First-principles data

Formula	Space group	Functional	Remark	Result
magnesium orthogermanate	Imma	HISS	-	volume of the conventional unit cell 566.1 Å³; number of formula units Z 8
TiSi$_{3}$O$_{8}$	P2/m	rigid-ion Morse (force field)	-	volume of the conventional unit cell 106.1 Å³; number of formula units Z 1
Zn2HfO4	P4122	r2SCAN0	-	volume of the conventional unit cell 324.0 Å³; number of atoms in the cell 28
γ-Cu$_{3}$Sn	Fm$\bar{3}$m	DFT (PBEsol)	-	volume of the conventional unit cell (16 atoms) 222.9 Å³; volume per atom 13.93 Å³
CuC$_{4}$N$_{10}$H$_{10}$Cl$_{2}$	P$\bar{1}$	r2SCAN+rVV10	-	volume of the conventional unit cell 267.3 Å³; number of atoms in the cell 27
Co$_{3}$Ir	P$\bar{6}$m2	DFT (r2SCAN)	-	volume of the conventional unit cell (4 atoms) 47.72 Å³
ilmenite-type zinc tin trioxide	R$\bar{3}$	DFT (PBEsol)	-	volume of the conventional unit cell (hexagonal axes, 30 atoms) 342.8 Å³
ScAg$_{3}$Sb$_{2}$	P4mm	r2SCAN+rVV10	-	volume of the conventional unit cell (78 atoms) 1692 Å³
Rh$_{4}$Ga$_{3}$Sn	P4/mmm	DFT (PBEsol)	-	volume of the conventional unit cell (Z = 1) 114.1 Å³
Bi$_{2}$S$_{2}$ICl	Pm	PET-OMat-S+D3(BJ) (machine-learned potential)	-	volume of the conventional unit cell 182.5 Å³; number of formula units Z 1; volume per atom 30.41 Å³
TaPtSe$_{4}$	P2/m	PBE+D3(BJ)	-	volume of the conventional unit cell 130.4 Å³; number of formula units Z 1
Sn$_{3}$C$_{3}$Si$_{2}$	P3m1	hybrid DFT (HSE06)	-	volume of the conventional unit cell (Z = 1) 133.3 Å³; volume per atom 16.66 Å³
SBr$_{2}$·H$_{2}$O	P2$_{1}$	r2SCAN+D4	-	volume of the conventional unit cell (12 atoms) 237.1 Å³
TaReS4	P-6m2	PBE+D3(BJ)	-	volume of the conventional unit cell 107.3 Å³; number of formula units Z 1
Ni(ClO$_{2}$)$_{2}$Cl$_{2}$	C2/m	r2SCAN+U	-	volume of the conventional unit cell (18 atoms) 346.3 Å³
Cd$_{4}$MnSe$_{2}$Te$_{3}$	Imm2	DFT (r2SCAN)	not the ground state	volume of the conventional unit cell (Z = 2) 638.4 Å³